Simulation summary

## La₅Si₃ (space group I4/mcm)
DFT-r2SCAN results
magnetic moment: 0.92 μB/formula unit

## chromia (Cr₂O₃) (space group R3̄)
PBE+U results
magnetic moment: 6.0 μB/formula unit

## Mg₃InS₄ (space group P4/mmm)
r2SCAN+rVV10 results
magnetic moment: 0.00 μB/formula unit

## CuNi₂O₄ (space group P2/m)
DFT-r2SCAN results
magnetic moment: 0.00 μB/formula unit

## Zn₇Ni₈VO₁₆ (space group R3̄m)
r2SCAN+U results
magnetic moment: 0.00 μB/formula unit

## Be₈Al₈MoSi₇N₂₄ (space group P1)
DFT-r2SCAN results
remark: the magnetic order is undecided
magnetic moment: 2.00 μB/formula unit

## GdHIF (space group R3̄m)
r2SCAN+rVV10 results
magnetic moment: 0.00 μB/formula unit

## Nb2Fe6B (space group I4/mmm)
DFT-r2SCAN results
magnetic moment: 0.00 μB/formula unit